Simulation summary

* sulvanite-type Cu3Se4V: r2SCAN+rVV10 computed bandgap 0.99 eV
* GaTaO4 (I41md): r2SCAN valence-band separation E_v1 − E_v2 0.56 eV
* calcite-type ScBO3 (R-3c): HSE06 computed bandgap 6.30 eV
* ordered Mg0.5Zn0.5O (No. 187), external pressure of 4.5 GPa: PBEsol volume strain ε_V -2.887 %
* intermetallic Co2PtNi (No. 38), (100) biaxial strain, ε = -1.5%: PBEsol+DMFT largest local d moment surviving at long times in the paramagnet 1.035 Bohr magnetons, largest equal-time local magnetic moment of any d shell 1.692 Bohr magnetons, quasi-particle mass in units of the bare band mass 2.301
* Zr2Ni2In (Cmmm), (100) surface, 7.8 Å film: r2SCAN+rVV10 surface energy 2.19 J m-2
* Y3GaC (yttrium gallium carbide) (No. 221): r2SCAN nearest-neighbour Y–C distance 2.43 Å, nearest-neighbour Y–Ga distance 3.43 Å
* RaPuBr6 (radium plutonium bromide) (No. 148): r2SCAN+rVV10 Pu-projected spin moment magnitude from a calculation with spin-orbit coupling 3.82 Bohr magnetons, net spin magnetisation including spin-orbit coupling 3.86 μB per formula unit
* KTaO3/LaAl0.5In0.5O3 interface, pseudomorphic on SrTiO3(001): a dielectric-dependent hybrid+SOC band offset VBM(KTaO3) − VBM(LaAl0.5In0.5O3) -0.018 eV, computed band gap of KTaO3 3.854 eV, computed band gap of LaAl0.5In0.5O3 6.431 eV
* VPt4Se8Te2 (P3m1): rVV10 B_0 50 GPa
* ClCsI2Pb (No. 123): r2SCAN+rVV10 cesium electric field gradient (V_zz) -0.22 ×10²¹ V/m², cesium electric field gradient (EFG) asymmetry parameter 0.00, Cs quadrupolar coupling constant C_Q (absolute value) 0.018 MHz, Cs NQR frequency ν_NQR (highest line) 0.004 MHz, lead electric field gradient (V_zz) 2.35 ×10²¹ V/m², lead electric field gradient (EFG) asymmetry parameter 0.00
* RbAgPuCl5 (rubidium silver plutonium chloride) (No. 15): r2SCAN+U energy above hull (E_hull) 45 meV/atom, mass density 3.87 g/cm^3